First-principles data

HfTi$_6$C$_7$ (R-3m) by GFN1-xTB (tight binding) -> unit-cell volume (hexagonal axes, 42 atoms) 423.3 Å³
Ni3Sn (Fm-3m) by PET-OMat-S (machine-learned potential) -> unit-cell volume 207.7 Å³, number of formula units Z 4, volume per atom 12.98 Å³
Co2AlSiGe2 (P-4m2) by PET-OMat-S (machine-learned potential) -> unit-cell volume (6 atoms) 86.78 Å³
zhangpeishanite (BaFCl) by PET-MAD-S 1.6 (machine-learned potential) -> unit-cell volume 140.7 Å³, number of formula units Z 2, volume per atom 23.45 Å³
SnGeO$_4$ (Pmmm) by rigid-ion Morse (force field) -> unit-cell volume 128.3 Å³, number of formula units Z 2
cubic Na$_3$Sb by DFT-PBEsol -> unit-cell volume (16 atoms) 412.8 Å³
Cr2MoO9 (P-3m1) by DFT-PBEsol -> unit-cell volume (12 atoms) 145.5 Å³
ZrS$_2$ (P4$_2$/nmc) by MACE-MPA-0 (machine-learned potential) -> unit-cell volume (Z = 2) 126.3 Å³
HfSe (P6$_3$/mmc) by DFT (r2SCAN) -> unit-cell volume (Z = 2) 76.79 Å³
K$_2$Ga$_2$Se$_3$ (C2/m) by r2SCAN+rVV10 -> unit-cell volume 769.7 Å³, number of atoms in the cell 28, volume per atom 27.49 Å³
Ca$_2$AlO$_3$Cl (P4/nmm) by r2SCAN+rVV10 -> unit-cell volume (14 atoms) 188.3 Å³
RbMn$_3$O$_6$ (C2/c) by r2SCAN+rVV10 -> unit-cell volume 571.2 Å³, number of formula units Z 4